Calculated properties

| compound | symmetry | theory | magnetic moment [μB per atom] |
|---|---|---|---|
| orthorhombic Na2HgPb intermetallic | #63 | r2SCAN meta-GGA | 0.00 |